formula; symmetry; functional; remark; result; experiment
F5InMn; C2/c, monoclinic; HSE; -; calculated smallest valence-to-conduction band separation at the same k-point 3.74 eV; -
GaS8W4; F-43m, cubic; HSE; -; calculated smallest valence-to-conduction band separation at the same k-point 0.67 eV; -
PaGeO4Cl; C2/m; r²SCAN; -; "calculated smallest valence-to-conduction band separation at the same k-point 2.98 eV; calculated Eg (with SOC) 2.82 eV"; -
Cs2H6LaNa; Fm-3m, cubic; HSE; -; "calculated smallest valence-to-conduction band separation at the same k-point 3.42 eV; crystal density 3.30 g/cc"; -
I8K3Tl4; C2/m, monoclinic; HSE; -; calculated smallest valence-to-conduction band separation at the same k-point 0.30 eV; -
BBr12Ce7; R-3, rhombohedral; r²SCAN+U; -; calculated smallest valence-to-conduction band separation at the same k-point 0.18 eV; -
CrMg2O11V3; P-1, triclinic; HSE; -; calculated smallest valence-to-conduction band separation at the same k-point 3.73 eV; -
CsSrIrCl6; P312; HSE; -; "calculated smallest valence-to-conduction band separation at the same k-point 3.87 eV; calculated Eg (with SOC) 3.60 eV; calculated lowest direct energy gap with spin–orbit effects 3.60 eV"; -
AcCs5O4; C2/m, monoclinic; HSE; -; "calculated smallest valence-to-conduction band separation at the same k-point 2.50 eV; calculated Eg (with SOC) 2.00 eV; calculated lowest direct energy gap with spin–orbit effects 2.36 eV"; -
Ca2CuO3ScSe; P4/nmm, tetragonal; HSE; -; "calculated smallest valence-to-conduction band separation at the same k-point 2.60 eV; calculated Eg (with SOC) 2.56 eV"; -
Br6CsRu; F-43m, cubic; HSE; -; calculated smallest valence-to-conduction band separation at the same k-point 0.95 eV; -
Mo3Se8W; P-6m2, hexagonal; HSE06+D3; -; "calculated smallest valence-to-conduction band separation at the same k-point 1.91 eV; calculated Eg (with SOC) 1.06 eV; crystal density 8.10 g/cc; decomposition energy ΔEd (compound minus competing phases) 1 meV/atom"; -
CdMgSe2; Pna2_1, orthorhombic; HSE; -; "calculated smallest valence-to-conduction band separation at the same k-point 2.64 eV; calculated Eg (with SOC) 2.51 eV"; -
LiBH4; Pnma; r²SCANh; -; "calculated smallest valence-to-conduction band separation at the same k-point 8.34 eV; crystal density 0.70 g/cc; decomposition energy ΔEd (compound minus competing phases) -64 meV/atom"; density = 0.66 g/cm³ (orthorhombic)
AsCNa3NiO7; P2_1/m, monoclinic; r²SCAN+U; -; calculated smallest valence-to-conduction band separation at the same k-point 4.03 eV; -
cubic potassium bismuthate; Pn-3, cubic; HSE; -; "calculated smallest valence-to-conduction band separation at the same k-point 2.12 eV; calculated Eg (with SOC) 2.10 eV; calculated lowest direct energy gap with spin–orbit effects 2.17 eV"; KBiO3 (phase not stated): band gap = 2.04 eV
LaO4ScSr; I4mm, tetragonal; HSE; -; "calculated smallest valence-to-conduction band separation at the same k-point 4.87 eV; calculated Eg (with SOC) 4.83 eV"; -
In2N4SnZn; I-42m, tetragonal; HSE; -; "calculated smallest valence-to-conduction band separation at the same k-point 0.85 eV; calculated Eg (with SOC) 0.85 eV; crystal density 6.74 g/cc; decomposition energy ΔEd (compound minus competing phases) 72 meV/atom"; -
BaGeSe3; P21/c; r²SCAN+rVV10; -; calculated smallest valence-to-conduction band separation at the same k-point 2.04 eV; -
RhAsS; P213; HSE; -; "calculated smallest valence-to-conduction band separation at the same k-point 2.26 eV; calculated Eg (with SOC) 1.91 eV"; RhAsS (phase not stated): band gap = 1.2 eV
KPrTe4; P4/nbm; r²SCAN+rVV10; 4f levels left out; "calculated smallest valence-to-conduction band separation at the same k-point 1.21 eV; calculated Eg (with SOC) 0.40 eV; calculated lowest direct energy gap with spin–orbit effects 1.15 eV"; -
C12H21NO; P2_1, monoclinic; HSE; -; "calculated smallest valence-to-conduction band separation at the same k-point 5.51 eV; calculated Eg (with SOC) 5.32 eV"; -
Mg5FeGeO8; Immm; HSE; -; "calculated smallest valence-to-conduction band separation at the same k-point 3.35 eV; crystal density 4.19 g/cc"; -
As2BeGe; I-42d, tetragonal; HSE06+D3; -; "calculated smallest valence-to-conduction band separation at the same k-point 1.59 eV; calculated Eg (with SOC) 1.10 eV; crystal density 5.08 g/cc; decomposition energy ΔEd (compound minus competing phases) -64 meV/atom"; -